## monoclinic Ga2S3 [Cc], interstitial Ga
r²SCAN with HSE06 band edges results
remark: further charges may be stable
emission width at 300 K (hole capture at charge +2): 0.51 eV

## CaMg$_{3}$(CO$_{3}$)$_{4}$ [R32, rhombohedral], vacant calcium site (Vac$_{\mathrm{Ca}}$)
r²SCAN with HSE06 band edges results
remark: further charges may be stable
emission width at 300 K (electron capture at charge -1): 0.87 eV

## Ba2MgSi2O7 [C2/c], Al on Mg's site
r²SCAN with HSE06 band edges results
emission width at 300 K (hole capture at charge 0): 0.58 eV

## MoTe2 [P-6m2], Re on Mo's site, site 2h at 1/3 2/3 0.32
r²SCAN+rVV10 with HSE06 band edges results
emission width at 300 K (hole capture at charge 0): 0.27 eV

## CsSbH2Cl8 [P-1], H vacancy
r²SCAN+rVV10 with HSE06 band edges results
emission width at 300 K (hole capture at charge -1): 0.39 eV

## Ca$_{4}$Nb$_{2}$O$_{9}$ [P2$_{1}$/c, monoclinic], interstitial oxygen (O$_{\mathrm{i}}$)
r²SCAN with HSE06 band edges results
remark: further charges may be stable
emission width at 300 K (hole capture at charge -2): 0.67 eV

## tetragonal garnet CaGeO$_{3}$, interstitial germanium (Ge$_{\mathrm{i}}$)
r²SCAN with HSE06 band edges results
remark: further charges may be stable
emission width at 300 K (electron capture at charge +3): 0.69 eV

## Bi$_{3}$ScO$_{6}$ [R$\bar{3}$, rhombohedral], substitutional tin on the bismuth site (Sn$_{\mathrm{Bi}}$)
r²SCAN with HSE06 band edges results
emission width at 300 K (hole capture at charge -1): 0.60 eV

## BaZnO2 [P3121], Zn vacancy
r²SCAN with HSE06 band edges results
remark: further charges may be stable
emission width at 300 K (electron capture at charge -1): 0.54 eV

## monoclinic HfO$_{2}$, substitutional gold on the hafnium site (Au$_{\mathrm{Hf}}$)
r²SCAN with HSE06 band edges results
emission width at 300 K (hole capture at charge -2): 0.66 eV

## wurtzite ZnS [P63mc], Cu on Zn's site
HSE06 results
remark: further charges may be stable
emission width at 300 K (electron capture at charge 0): 0.28 eV

## RbKS [Pnma, orthorhombic], vacant rubidium site (Vac$_{\mathrm{Rb}}$)
r²SCAN+rVV10 with HSE06 band edges results
remark: further charges may be stable
emission width at 300 K (electron capture at charge 0): 0.41 eV